Q: What does DFT-r2SCAN give for Au2La8Pt (No. 12)?
A: The mean Bader charge (La) is 0.82 e, the mean Bader charge (Pt) is -2.34 e and the mean Bader charge (Au) is -2.10 e.